Simulation summary

Ni3V(PO4)4 in Pm was studied in r²SCAN+U, where its 2p-projected electron count per O site in the occupied bands equals 5.0 and its centroid of the occupied O 2p PDOS (E<sub>F</sub> = 0) equals -3.85 eV.

Within DFT-r2SCAN, the (001) surface of Zn3Al5 in P4/mmm (ending in Zn over Zn and Al and, on the other side, ending in Zn over Al) is found to have an average surface formation energy of 1.07 J/m^2 and a tensile surface stress averaged over both faces and all in-plane directions of 1.9 N/m.